Simulation summary

Lu3As2Se (space group I4/mmm) by r2SCAN+rVV10 => unit cell volume 267.5 Å³, number of formula units Z 2
AgNa2P (space group Cmcm) by r2SCAN meta-GGA => unit cell volume 342.3 Å³, number of formula units Z 4
Ni2UAs2 (space group P4/nmm) by DFT (PBEsol) => unit cell volume 154.2 Å³, number of formula units Z 2
perovskite CoHoO3 by LAK => unit cell volume 209.4 Å³, number of formula units Z 4, volume per atom 10.47 Å³
TaCs2OBrF4 (space group I4mm) by r2SCAN meta-GGA => unit cell volume 456.8 Å³, number of atoms in the cell 18
cristobalite-type GeO2 (space group P41212) by MACE-MPA-0 (machine-learned potential) => unit cell volume (12 atoms) 193.2 Å³
NbLiNa2S4 (space group I-4) by r2SCAN+rVV10 => unit cell volume (Z = 2) 400.8 Å³
Pt6GeSi2 (space group P-62m) by PET-OMAD-S (machine-learned potential) => unit cell volume 131.8 Å³, number of atoms in the cell 9
Sn4S5 (space group I4/m) by r2SCAN meta-GGA => unit cell volume (Z = 2) 440.6 Å³
AlTa6GeC4 (space group P-6m2) by DFT (PBEsol) => unit cell volume (Z = 1) 156.0 Å³
Ga2Ti6N (space group P4/mmm) by r2SCAN meta-GGA => unit cell volume 133.6 Å³, number of atoms in the cell 9
AgCoSc2 (space group P4/mmm) by HSE12s => unit cell volume (Z = 1) 75.16 Å³
In4Ba4AsP3 (space group Pm) by r2SCAN meta-GGA => unit cell volume 370.3 Å³, number of formula units Z 1
PbZnTeO6 (space group P312) by r2SCAN meta-GGA => unit cell volume (Z = 1) 107.8 Å³
Cu2GaAlO4 (space group R-3m) by r2SCAN meta-GGA => unit cell volume (hexagonal axes, 24 atoms) 249.4 Å³
TiCr2BeO6 (space group R3) by r2SCAN+U => unit cell volume (hexagonal axes) 286.2 Å³, number of atoms in the cell 30
Al3CoPt2Hf3 (space group P-62m) by optB88-vdW => unit cell volume 151.6 Å³, number of atoms in the cell 9
Fe4Pd2Pt3 (space group Fmm2) by r2SCAN meta-GGA => unit cell volume 506.9 Å³, number of formula units Z 4
Hf2GeSiO8 (space group I-4m2) by MACE-MPA-0 (machine-learned potential) => unit cell volume 274.6 Å³, number of atoms in the cell 24
Cu4Mg3Ca2 (space group C2/m) by r2SCAN meta-GGA => unit cell volume (Z = 2) 356.2 Å³, volume per atom 19.79 Å³
α-cristobalite SiO2 by DFT (PBE) => unit cell volume (Z = 4) 184.3 Å³
TiZrN2 (space group R-3m) by r2SCAN meta-GGA => unit cell volume (hexagonal axes) 129.4 Å³, number of atoms in the cell 12, volume per atom 10.78 Å³
AlCaH5 (space group P21/c) by r2SCAN meta-GGA => unit cell volume 555.0 Å³, number of atoms in the cell 56
ZrHfSr2O6 (space group Amm2) by SevenNet-0 (machine-learned potential) => unit cell volume (20 atoms) 291.0 Å³
InAgTeSe (space group I212121) by r2SCAN meta-GGA => unit cell volume (16 atoms) 495.8 Å³
Ca4SbTe2Cl (space group I4/mmm) by PET-OMAD-S (machine-learned potential) => unit cell volume 479.6 Å³, number of atoms in the cell 16
Ir2Te3Se3 (space group Pmn21) by r2SCAN+rVV10 => unit cell volume 369.1 Å³, number of atoms in the cell 16
InSe (space group P42/m) by r2SCAN+rVV10 => unit cell volume (24 atoms) 856.1 Å³, volume per atom 35.67 Å³
Np3RhK2O12 (space group P1) by r2SCAN+U => unit cell volume 317.5 Å³, number of atoms in the cell 18
rock-salt YN (space group Fm-3m) by optB86b-vdW => unit cell volume (Z = 4) 116.1 Å³
SnPb3Se4 (space group P4/mmm) by MS-B86bl => unit cell volume 232.5 Å³, number of atoms in the cell 8, volume per atom 29.07 Å³
NiNTe (space group P21/c) by r2SCAN+rVV10 => unit cell volume 262.4 Å³, number of atoms in the cell 12